We ran r2SCAN+rVV10 on AuAs3Te4 in I4/mmm and found that its volume of the unit cell is 395.2 Å³ and its number of formula units Z is 2. We ran DFT (r2SCAN) on Fr2K6Te3Se in Fmm2 and found that its volume of the unit cell is 2319 Å³, its number of atoms in the cell is 48 and its volume per atom is 48.32 Å³.